Within SevenNet-l3i5 (machine-learned potential), Ta3W2Ni (#123) is found to have a cell volume of 97.76 Å³ and a number of formula units Z of 1.

LaRhTl4Si2 (#123) was studied in vdW-DF3-opt1, where its conventional cell volume (Z = 1) equals 188.9 Å³.

Within r2SCAN meta-GGA, CdSO3-II (P21/c) is found to have a cell volume of 595.6 Å³ and a number of atoms in the cell of 40.

hexagonal tungstia (#191) was studied in DFT (PBE), where its unit cell volume equals 184.6 Å³, its number of atoms in the cell equals 12 and its volume per atom equals 15.38 Å³.